Calculations on herzenbergite (tin monosulfide) with PET-OMat-S (machine-learned potential) yield a unit-cell volume (8 atoms) of 205.4 Å³.
With r2SCAN meta-GGA, we obtain for Cs2(OH)F [P21/m] a unit-cell volume of 233.5 Å³ and a number of formula units Z of 2.
With optB88-vdW, we obtain for Sr2BiTaO6 [R-3] a unit-cell volume (hexagonal axes) of 455.7 Å³, a number of atoms in the cell of 30 and a volume per atom of 15.19 Å³.
Calculations on ordered CdS0.4Se0.4Te0.2 [R3m] with DFT-LDA yield a unit-cell volume (hexagonal axes, 30 atoms) of 813.9 Å³.
Calculations on V2O3F [Cmcm] with r²SCAN+U yield a unit-cell volume of 506.9 Å³ and a number of atoms in the cell of 48.
Calculations on Rh3Ga2S2 [R-3m] with DFT (PBEsol) yield a unit-cell volume (hexagonal axes, 21 atoms) of 327.1 Å³ and a volume per atom of 15.58 Å³.
With r²SCAN+rVV10, we obtain for K2SbCl5 [P21/c] a unit-cell volume (Z = 4) of 891.5 Å³.
Calculations on Tl2HfS3 [P21/m] with r²SCAN+rVV10 yield a unit-cell volume (12 atoms) of 301.0 Å³.
Calculations on Be4B (tetraberyllium boride) [P4/nmm] with BLYP yield a unit-cell volume (Z = 2) of 79.00 Å³.
Calculations on Y6Bi17TiO36 [P1] with r2SCAN meta-GGA yield a unit-cell volume of 1026 Å³ and a number of atoms in the cell of 60.
Calculations on K3Na2TeO6 [C2/m] with r2SCAN meta-GGA yield a unit-cell volume (24 atoms) of 357.8 Å³ and a volume per atom of 14.91 Å³.
Calculations on λ-lanthanum borate with r²SCAN+rVV10 yield a unit-cell volume of 244.4 Å³ and a number of atoms in the cell of 20.